Computed values

Within DFT-r2SCAN, Mn2VGa in Fm-3m is found to have a shear modulus G of 67 GPa and a modulus of elasticity in tension of 166 GPa.
Within r2SCAN+U, CaLaMnTaO6 in P21 is found to have a mass density of 6.60 g/cm3 and an E_compound − E_competing phases of -22 meV/atom.
Ne in No. 225 was studied in r2SCAN+rVV10 shifted to the HSE06 gap, where its n(0) equals 1.16, its electronic part of the relative permittivity (ε_el) equals 1.34, its real refractive index (589 nm) equals 1.16, its ν_d equals 270, its photon energy at which the direct absorption coefficient reaches 1 μm⁻¹ equals 14.92 eV and its calculated E_onset − E_g equals 0.00 eV.
VO(HPO4)·2H2O in No. 14 was studied in r2SCAN+U+rVV10, where its maximum integrated spin magnetization within an atomic sphere equals 0.73 μB and its energy of the most stable non-altermagnetic spin configuration with respect to the most stable altermagnetic one equals -1.8 meV per magnetic atom.
Fe3CoMn2 in No. 123 (under 5 GPa) was studied in DFT-PBEsol (remark: doubtful), where its lowest zone-centre optic mode frequency (negative when imaginary) equals 131.8 cm⁻¹.
Within DFT-HSE06, IrZnGa2 in No. 102 is found to have a calculated minimum direct band gap of 1.18 eV.
Within DFT-r2SCAN, PbSc2NpO8 in Cmmm is found to have an average atomic basin volume of lead from Bader analysis of 13.9 Å^3, an average atomic basin volume of scandium from Bader analysis of 8.6 Å^3, an average atomic basin volume of neptunium from Bader analysis of 13.9 Å^3 and an average atomic basin volume of oxygen from Bader analysis of 14.0 Å^3.
V6O13 in No. 12 was studied in HSE06+D3, where its magnetization M equals 0.2 μB/atom.
Within DFT-HSE06, the Cd_{Ga}–H_{i} center in zinc-blende GaP in No. 216 (remark: shallow levels aren't counted) is found to have a most positive stable charge state of 0 e and a lower limit of the stable charge-state range of -2 e.
Within r2SCAN+D3(BJ), an ultrathin sheet of B7N4P3 in No. 8 (2 layers thick) is found to have a cleavage energy of 0.4 J m⁻².
Within PBEsol+DMFT at 600 K with a fixed double counting, paramagnetic, LuZrMnB6 in No. 51 is found to have a paramagnetic DMFT band gap of 0.0 eV, a m*/m_DFT from DMFT of 1.20, a DMFT Sommerfeld coefficient per mole of formula units of 3.5 mJ/(mol K²), a maximum instantaneous local moment along a single axis (DMFT) of 1.82 μB and a largest long-lived local moment along one axis in paramagnetic DMFT of 0.20 μB.
AlBAs2 in P-4m2 (-1.6% uniaxial strain along [001]) was studied in PBEsol on HSE06 bands+SOC, where its electron mobility (directional average, 300 K) equals 374.2 cm² V⁻¹ s⁻¹, its μ_e along the stress axis at 300 K equals 136.3 cm² V⁻¹ s⁻¹, its mean electron mobility transverse to the applied stress at 300 K equals 493.2 cm² V⁻¹ s⁻¹, its μ_p at 300 K (isotropic average) equals 875.3 cm² V⁻¹ s⁻¹ and its average hole mobility perpendicular to the stress at 300 K equals 922.8 cm² V⁻¹ s⁻¹.
CsTlI2 in No. 123 was studied in r2SCAN+rVV10, where its electron DOS mass m_de equals 0.43 m_0, its N_C (300 K) equals 7e+18 cm⁻³, its energy separation to the next conduction band equals 0.48 eV, its m_h* equals 1.0 m_0, its valence band DOS mass equals 3.0 m_0 and its hole effective density of states (Nv) at 300 K equals 1.3e+20 cm⁻³.
RbPtP in No. 187 was studied in r2SCAN+rVV10, where its (ρλ)_max (worst transport axis) equals 384 ×10⁻¹⁶ Ω m².
Within DFT-r2SCAN, Ca3Zn4Si4 in No. 71 is found to have an electronic density of states at the Fermi level N(E_F) of 0.24 per eV per atom.
KNaLiVTe4 in No. 82 was studied in DFT-HSE06, where its volume per atom equals 35 Å³ per atom.